Computed values

Q: What does r²SCAN give for a (130) slab of Hg5O4Cl2 (Ibam) (Cl-terminated, with HgO2 beneath, from the bulk band edges)?
A: The surface ionization energy is 6.55 eV.